{"compound": "Ba6CaMg", "space_group": "I4/mmm", "method": "MACE-MPA-0 (machine-learned potential)", "unit cell volume [Å³]": 868.6, "number of atoms in the cell": 16}
{"compound": "AuCuIn2", "space_group": "Amm2", "method": "HSE06 hybrid DFT", "volume of the unit cell [Å³]": 158.8, "number of atoms in the cell": 8, "volume per atom [Å³]": 19.85}
{"compound": "NbW", "space_group": "R-3m", "method": "MACE-MPA-0 (machine-learned potential)", "volume of the conventional unit cell (hexagonal axes) [Å³]": 105.8, "number of formula units Z": 3}
{"compound": "AuScSi", "space_group": "F-43m", "method": "MACE-MPA-0 (machine-learned potential)", "unit cell volume (12 atoms) [Å³]": 234.2}
{"compound": "Al2LaGe2", "space_group": "P-3m1", "method": "DFT (PBEsol)", "cell volume (5 atoms) [Å³]": 110.0}
{"compound": "In3Mg", "space_group": "Pm-3m", "method": "HSE06 hybrid DFT", "conventional cell volume (Z = 1) [Å³]": 97.14}
{"compound": "MnK2TeO6", "space_group": "P-6m2", "method": "r²SCAN+U", "volume of the conventional unit cell [Å³]": 263.2, "number of atoms in the cell": 20}
{"compound": "ZnBeS2", "space_group": "P-4m2", "method": "r2SCAN meta-GGA", "volume of the unit cell (Z = 1) [Å³]": 67.56, "volume per atom [Å³]": 16.89}
{"compound": "ZrHfSiP", "space_group": "R3m", "method": "PET-OMat-S (machine-learned potential)", "conventional cell volume (hexagonal axes) [Å³]": 228.6, "number of formula units Z": 3}
{"compound": "CdZn2Te3", "space_group": "Cmc2_1", "method": "CHGNet 0.3.0 (machine-learned potential)", "unit cell volume [Å³]": 760.2, "number of formula units Z": 4, "volume per atom [Å³]": 31.68}
{"compound": "GaCu3", "space_group": "Fm-3m", "method": "mBEEF", "cell volume V [Å³]": 194.1, "number of atoms in the cell": 16}
{"compound": "B1 ZnS", "method": "r2SCAN meta-GGA", "volume of the conventional unit cell [Å³]": 129.8, "number of atoms in the cell": 8}